Calculated properties

Task: estimate the r2SCAN+rVV10 result for NaLi₂NpBr₈ (P1̄).
Answer: shortest Li–Br bond length 2.44 angstrom, shortest Np–Br bond length 2.65 angstrom and shortest Na–Br bond length 2.83 angstrom

Q: What does r2SCAN+SOC give for a neutral Hf-on-Ti antisite in Hf3Ti3Ge2Si (P31m) (27-atom cell, from the pure elements) (remark: doubtful: it includes the strain energy of another functional's geometry)?
A: The defect formation enthalpy ΔH_f is 0.39 eV.

Task: estimate the LDA result for CoIrCuZn (F4̄3m).
Answer: net magnetization 0.51 μB/atom

Task: estimate the r²SCAN result for LaMg₉Al₂ (I4₁/amd).
Answer: unscreened intraband plasma energy 2.88 eV, minimum unscreened plasma energy over polarizations 2.72 eV, lowest-energy plasmon 11.31 eV, plasmonic figure of merit −ε′/ε″ at 633 nm 0.75, fraction of incident sunlight absorbed by an opaque specimen 26 % and luminous transmittance of a 10 nm thick film 17 %

Q: What does r2SCAN+rVV10 shifted to the HSE06 gap give for Zn₄(P₂Se₆)₃ (C2/m)?
A: The computed absorption edge offset above E_g is 0.42 eV, the direct optical absorption onset E_onset at 10 μm⁻¹ is 2.89 eV, the absorption coefficient at 589 nm from direct transitions is 0.41 per μm and the limiting efficiency of a 0.5-micrometre-thick solar cell based on the direct absorption spectrum is 15.7 %.

Q: What does HSE06 give for LaAg₂PuO₂Te₂ (P4mm)?
A: The computed electronic band gap is 2.19 eV.

Q: What does r²SCAN give for GaAl₄N₂P₃ (I4̄m2)?
A: The median optical transition energy is 5.610 eV.

Task: estimate the r²SCAN result for GaP₂O₆F (C2/c).
Answer: shortest P–O bond length 1.48 angstrom, shortest Ga–O bond length 1.90 angstrom and shortest Ga–F bond length 2.10 angstrom

Q: What does PBEsol give for Cd substituting for Pd (site 2 of 2) in D022 TaPd3 (I4/mmm) (1 in 27)?
A: The DOS near E_F (about ±0.4 eV) is 0.413 states/eV per atom.

Q: What does r2SCAN+rVV10 give for Eu₃As₂S₈ (R3̄c)?
A: The bulk elastic modulus is 33 GPa.

Task: estimate the r2SCAN with spin–orbit coupling result for p-type conduction in Hg₂CdTe₂Se (Cmc2₁) (remark: The undoped crystal's own electrons and holes change the coefficient by 10 μV/K or more up to 10¹⁹ per cm³ at 300 K, up to 10²⁰ at 600 K and up to 10²⁰ at 900 K, and the second set's often at heavier doping and lower temperature too. Those values, of which some even have their sign reversed, hang on the gap, and on giving electrons and holes the same relaxation time. r2SCAN can close a real gap. HSE06 gives these bands a gap of 0.25 eV).
Answer: S at carrier concentration 1e+18 cm⁻³ and T = 900 K -74 μV K⁻¹, S at carrier concentration 1e+19 cm⁻³ and T = 900 K -23 μV K⁻¹, S at carrier concentration 1e+20 cm⁻³ and T = 900 K 191 μV K⁻¹ and S at carrier concentration 1e+21 cm⁻³ and T = 900 K 86 μV K⁻¹

Q: What does r²SCAN give for Cu₆AuGe₂ (P6̄2m)?
A: The spectral width of the indefinite-permittivity range is 0.00 eV and the absorptive part ε_2 of the interband dielectric function averaged from 800 to 2500 nm is 64.